We ran HSE06 on BiSr2Br2 in I4/mmm, #139 and found that its volume of the unit cell is 366.5 Å³ and its number of formula units Z is 2. We ran PBE on LiCNi3 in Pm-3m, #221 and found that its unit cell volume (Z = 1) is 53.03 Å³. We ran PBEsol on scandium orthoniobate in I41/a, #88 and found that its unit cell volume is 258.1 Å³, its number of atoms in the cell is 24 and its volume per atom is 10.75 Å³. We ran r2SCAN on Al2Ru in I4/mmm, #139 and found that its cell volume is 82.22 Å³, its number of atoms in the cell is 6 and its volume per atom is 13.70 Å³. When Al2Ru3B2 in Cmmm, #65 is calculated with PET-MAD-S 1.6 (machine-learned potential), the conventional cell volume (Z = 2) is 155.8 Å³ and the volume per atom is 11.13 Å³. When lutetium oxide iodide in P4/nmm, #129 is calculated with r2SCAN, the unit cell volume is 141.5 Å³ and the number of atoms in the cell is 6. When hafnium monoboride in Cmcm, #63 is calculated with PBE, the unit cell volume is 104.2 Å³ and the number of formula units Z is 4. When divanadium pentoxide in P4/nmm, #129 is calculated with HSE06, the volume of the unit cell (Z = 2) is 195.9 Å³. We ran r2SCAN on SnPd6Y2 in P-3m1, #164 and found that its conventional cell volume (Z = 1) is 168.8 Å³. We ran HISS on ordered InP0.6As0.4 in C2, #5 and found that its unit-cell volume is 524.5 Å³, its number of atoms in the cell is 20 and its volume per atom is 26.22 Å³. When ZnGa2SiAs4 in I-42m is calculated with rSCAN, the unit cell volume (Z = 2) is 354.9 Å³. We ran rev-vdW-DF2 on InPtHfLi in F-43m, #216 and found that its cell volume is 270.6 Å³ and its number of atoms in the cell is 16.